DFT results

orthorhombic PtCuBiSe₃ in P2₁2₁2₁ was studied in r²SCAN, where its field gradient Vzz (Bi) equals -27.3 ×10²¹ V/m², its field gradient's asymmetry (Bi) equals 0.91, its quadrupole coupling size (Bi) equals 279 MHz, its highest NQR line (Bi) equals 43.2 MHz, its field gradient Vzz (Cu) equals 2.64 ×10²¹ V/m² and its field gradient's asymmetry (Cu) equals 0.16.
Within r2SCAN+U, tetragonal MoSnScO₆ in P4₂nm is found to have a sizes of spin moments (with spin-orbit coupling, Mo) of 0.55 μB.
trigonal SrMg₂N₂(0001)/cubic BP(111)B, coincidence cell 2 was studied in r2SCAN+rVV10, where its work of separation equals 3.00 J/m², its shortest distance across equals 1.29 Å and its interface dipole equals -3.27 eV.
Within r2SCAN+rVV10, hexagonal NbN(10-10)/fcc Au(111), coincidence cell 3 is found to have a work of separation of 1.41 J/m², a shortest distance across of 2.24 Å and a contact potential of 0.165 eV.
Holes in double perovskite NbLuSr₂O₆ was studied in r2SCAN + SOC, where its highest power factor over relaxation time (300 K) equals 16 ×10¹⁰ W/(m K² s), its highest power factor over relaxation time (600 K) equals 20 ×10¹⁰ W/(m K² s) and its highest power factor over relaxation time (900 K) equals 19 ×10¹⁰ W/(m K² s).
triclinic C₁₇H₁₂Cl₅N₄Re in P-1 was studied in r2SCAN+rVV10, where its mean Bader charge (Re) equals 2.13 e, its mean Bader charge (C) equals 0.15 e, its mean Bader charge (N) equals -0.93 e, its mean Bader charge (H) equals 0.10 e and its mean Bader charge (Cl) equals -0.42 e.
Within PET-OMat-S (machine-learned potential), cubic MgCoTi₂ in F-43m is found to have a shear modulus (Hill average) of 25.41 GPa, a Young's modulus (Hill average) of 70.40 GPa, an elastic constant C11 of 130.5 GPa, an elastic constant C12 of 88.02 GPa, an elastic constant C44 of 28.65 GPa and a Poisson's ratio (Hill average) of 0.385.
rhombohedral AgNi₃Si₆ in R-3m was studied in r²SCAN, where its elastic constant (C11) equals 270 GPa, its elastic constant (C12) equals 119 GPa, its elastic constant (C13) equals 62.7 GPa, its elastic constant (C33) equals 295 GPa, its elastic constant (C44) equals 47.5 GPa and its elastic constant (C14) equals -6.4 GPa.
Within r²SCAN, the (010) surface of TaNb2W2Si10 in Fmmm (8.0 Å film) is found to have a mean distance to the nearest neighbour of 2.522 Å, a distance between the film's outermost nuclei of 6.373 Å and a shortest distance between two atoms of 2.507 Å.
Within HSE, ZnCdAl2Ga2O8 in C2/m is found to have a calculated band gap of 3.6 eV.
Within GGA-PBEsol, orthorhombic CoV₂Si₂ in Immm is found to have a lowest optical phonon at the zone centre (negative if imaginary) of 102.1 cm⁻¹.
Within Boltzmann equation in r2SCAN, BeSiP2 in P-4m2 (temperature: 300) is found to have a mean lattice thermal conductivity in r2SCAN at 300 K of 145.0 W/(m K), a lattice thermal conductivity in its worst direction at 300 K by the Boltzmann equation in r2SCAN of 115.50 W/(m K), a ratio of the best direction's lattice thermal conductivity to the worst's at 300 K by the Boltzmann equation in r2SCAN of 1.38, a mean width of the phonons, as a share of their frequency, at 300 K by the Boltzmann equation in r2SCAN of 0.23 % and a share of the lattice thermal conductivity that is tunnelling between modes at 300 K by the Boltzmann equation in r2SCAN of 0.04 %.
Within GW (G0W0@PBE), KO in P63/mmc is found to have a calculated smallest direct gap of 5.090 eV.
monoclinic Zr₃ScN₅ in Cm was studied in r²SCAN, where its calculated least direct gap equals 1.35 eV.
orthorhombic CsBrF₂ in Pnnm (biaxially strained by +1.5% in the (010) plane, cell otherwise fixed) was studied in r²SCAN, where its static permittivity equals 5.
The (110) surface plane of cubic Rh₃Cr in Pm-3m was studied in r²SCAN, where its surface energy equals 2.5 J/m2.